Calculated properties

- alpha-MnAs (space group P63/mmc): revPBE conventional cell volume (4 atoms) 66.96 Å³
- ordered Zn0.5Hg0.5Se (space group Cm, no. 8): Stillinger-Weber (force field) volume of the conventional unit cell 405.0 Å³, number of atoms in the cell 16, volume per atom 25.31 Å³
- SrMgPd2Ga (space group I-4m2, no. 119): PET-OMAD-S (machine-learned potential) volume of the conventional unit cell 203.7 Å³, number of atoms in the cell 10
- dicesium carbonate (space group P21/c, no. 14): r2SCAN+D3 unit-cell volume (Z = 4) 497.0 Å³
- MoWIr4Si2 (space group P4/mmm, no. 123): PBEsol unit cell volume 109.9 Å³, number of formula units Z 1, volume per atom 13.74 Å³
- MnTa3O6 (space group C2/m, no. 12): r²SCAN conventional cell volume 466.8 Å³, number of formula units Z 4
- ordered Sc0.5Ga0.5N (space group R-3m, no. 166): PET-OMAD-S (machine-learned potential) unit cell volume (hexagonal axes, 24 atoms) 246.9 Å³
- ZnIn4As4S (space group R3m, no. 160): PBEsol unit cell volume (hexagonal axes) 797.1 Å³, number of formula units Z 3
- Ba2ZrNbO6 (space group P4/mmm, no. 123): MACE-MPA-0 (machine-learned potential) conventional cell volume (10 atoms) 148.7 Å³
- BeHg2Te3 (space group Cmc21, no. 36): PET-OMAD-S+D3(BJ) (machine-learned potential) cell volume 683.3 Å³, number of formula units Z 4
- ZnFeSb (space group P4/nmm): PET-OMat-S (machine-learned potential) volume of the conventional unit cell 100.1 Å³, number of atoms in the cell 6, volume per atom 16.68 Å³
- Mg3CdO4 (space group P-6m2, no. 187): SevenNet-l3i5 (machine-learned potential) unit cell volume 102.7 Å³, number of formula units Z 1